Simulation summary

Formula & Space group & Functional & Result \\
\hline
Sr3PBr3 & I4132 & r2SCAN+rVV10 & mean on-site interatomic force constant (IFC) for Sr 78 N/m; mean on-site interatomic force constant (IFC) for P 100 N/m; mean on-site interatomic force constant (IFC) for Br 41 N/m \\
ilmenite-type KSbO₃ & - & r2SCAN & mean on-site interatomic force constant (IFC) for K 55 N/m; mean on-site interatomic force constant (IFC) for Sb 572 N/m; mean on-site interatomic force constant (IFC) for O 223 N/m \\
BaCaN4 & C2 & r2SCAN & mean on-site interatomic force constant (IFC) for Ba 107 N/m; mean on-site interatomic force constant (IFC) for Ca 79 N/m; mean on-site interatomic force constant (IFC) for N 334 N/m \\
TiPt8 & I4/mmm & r2SCAN & mean on-site interatomic force constant (IFC) for Ti 122 N/m; mean on-site interatomic force constant (IFC) for Pt 194 N/m \\
BaAlSi₅O₂N₇ & P1 & r2SCAN & mean on-site interatomic force constant (IFC) for Ba 54 N/m; mean on-site interatomic force constant (IFC) for Al 404 N/m; mean on-site interatomic force constant (IFC) for Si 615 N/m; mean on-site interatomic force constant (IFC) for O 347 N/m; mean on-site interatomic force constant (IFC) for N 433 N/m \\
ZrRhAs & F-43m & r2SCAN & mean on-site interatomic force constant (IFC) for Zr 206 N/m; mean on-site interatomic force constant (IFC) for Rh 182 N/m; mean on-site interatomic force constant (IFC) for As 147 N/m \\
Ba₃Rh₂O₉ & R-3c & r2SCAN & mean on-site interatomic force constant (IFC) for Ba 79 N/m; mean on-site interatomic force constant (IFC) for Rh 659 N/m; mean on-site interatomic force constant (IFC) for O 174 N/m \\
BaFe(SeO₄)₂ & P-1 & r2SCAN+U & mean on-site interatomic force constant (IFC) for Ba 65 N/m; mean on-site interatomic force constant (IFC) for Fe 148 N/m; mean on-site interatomic force constant (IFC) for Se 931 N/m; mean on-site interatomic force constant (IFC) for O 253 N/m \\
α-quartz GeO2 & P3121 & r2SCAN & mean on-site interatomic force constant (IFC) for Ge 602 N/m; mean on-site interatomic force constant (IFC) for O 315 N/m \\
Cd₈Te₇Se & F-43m & r2SCAN+rVV10 & mean on-site interatomic force constant (IFC) for Cd 77 N/m; mean on-site interatomic force constant (IFC) for Te 107 N/m; mean on-site interatomic force constant (IFC) for Se 100 N/m \\
CaAl2Ge2O8 & P-3 & r2SCAN & mean on-site interatomic force constant (IFC) for Ca 108 N/m; mean on-site interatomic force constant (IFC) for Al 462 N/m; mean on-site interatomic force constant (IFC) for Ge 628 N/m; mean on-site interatomic force constant (IFC) for O 299 N/m \\
AgMgAsO₄ & I-4 & r2SCAN & mean on-site interatomic force constant (IFC) for Ag 48 N/m; mean on-site interatomic force constant (IFC) for Mg 206 N/m; mean on-site interatomic force constant (IFC) for As 801 N/m; mean on-site interatomic force constant (IFC) for O 270 N/m \\
AgPdRhO₄ & Imma & r2SCAN & mean on-site interatomic force constant (IFC) for Ag 77 N/m; mean on-site interatomic force constant (IFC) for Pd 501 N/m; mean on-site interatomic force constant (IFC) for Rh 488 N/m; mean on-site interatomic force constant (IFC) for O 219 N/m \\